Crystal, Space group, Method, Remark, Result
Ba9SrCa2, P4/mmm, r²SCAN, -, theoretical density 3.12 g/cm^3
VCu3, Fm-3m, r²SCAN, -, theoretical density 8.403 g/cm^3; avg. NN distance rNN 2.494 Å; lattice parameter along the a axis 5.759 Å; average distance from the Cu site to its 12 nearest neighbors 2.622 Å
(In2O3)0.329(ZnO)0.378(ZrO2)0.224(Ga2O3)0.07 glass, -, r2SCAN+rVV10, a learned potential made the glass, mass per unit volume 6.18 g/cm^3
Li2MgCd4SiTe8, I-4m2, r2SCAN+rVV10, -, theoretical density 4.92 g/cm^3; E_compound − E_competing phases 53 meV/atom; cohesive energy per atom 2.78 eV per atom